Crystal	Symmetry	Case	Method	Lattice thermal conductivity κ_L [W/m·K]	Lattice thermal conductivity without isotope scattering [W/m·K]	Lattice thermal conductivity at a grain size of 100 nm [W/m·K]	Lattice thermal diffusivity [mm²/s]	Volumetric heat capacity at constant volume [MJ/(m³ K)]	Heat-capacity-weighted phonon–phonon linewidth in per cent of frequency
Cu2(AsO4)Cl	P21/m	at 300 K	r²SCAN	3.1	3.1	2.4	1.3	2.32	3.4
hexagonal Ga2S3	P61	at 600 K	r²SCAN	3.0	3.0	1.9	1.6	1.83	2.7